First-principles data

* tetragonal Al3 As4 Ga2 Sb1 (I$\bar{4}$m2, #119): GFN1-xTB (tight binding) cell volume 467.4 Å³, number of atoms in the cell 20, volume per atom 23.37 Å³